- Ga₂AlN₃ (space group Cmc2₁, no. 36): AFQMC on cohesion (against r²SCAN) correction by AFQMC to the cohesive energy 0.09 eV per atom
- α-Ca₂SiO₄ (space group P3̄m1, no. 164): AFQMC on cohesion (against r²SCAN) correction by AFQMC to the cohesive energy -0.09 eV per atom